Ba3Ca4Ag4 (Immm) by r2SCAN -> VLT (10 nm film) 58 %, bandwidth of hyperbolic dispersion 0.00 eV, mean imaginary part of the interband dielectric function from 800 to 2500 nm 33
rhombohedral calcium yttrium telluride (CaYTe2) (R-3m) by r²SCAN+rVV10 -> VLT (10 nm film) 81 %, bandwidth of hyperbolic dispersion 0.06 eV, mean imaginary part of the interband dielectric function from 800 to 2500 nm 2.7
monoclinic Ca-Rh-Ag compound Ca8RhAg2 (C2/m) by r2SCAN -> VLT (10 nm film) 53 %, bandwidth of hyperbolic dispersion 0.00 eV, mean imaginary part of the interband dielectric function from 800 to 2500 nm 29
orthorhombic potassium strontium indium arsenide (K2SrInAs2) (Pmc2_1) by r²SCAN+rVV10 -> VLT (10 nm film) 49 %, bandwidth of hyperbolic dispersion 0.50 eV, mean imaginary part of the interband dielectric function from 800 to 2500 nm 3.5
ScO (P63/mmc) by r2SCAN -> VLT (10 nm film) 52 %, bandwidth of hyperbolic dispersion 0.22 eV, mean imaginary part of the interband dielectric function from 800 to 2500 nm 6.0
Ag3Te2Se (Immm) by r2SCAN -> VLT (10 nm film) 82 %, bandwidth of hyperbolic dispersion 0.00 eV, mean imaginary part of the interband dielectric function from 800 to 2500 nm 21
orthorhombic NH4InI3 (Pmm2) by r²SCAN+rVV10 -> VLT (10 nm film) 88 %, bandwidth of hyperbolic dispersion 0.27 eV, mean imaginary part of the interband dielectric function from 800 to 2500 nm 0.00
orthorhombic ordered Sr1.5Ca1.5Ag2 (Amm2) by r2SCAN -> VLT (10 nm film) 49 %, bandwidth of hyperbolic dispersion 0.00 eV, mean imaginary part of the interband dielectric function from 800 to 2500 nm 38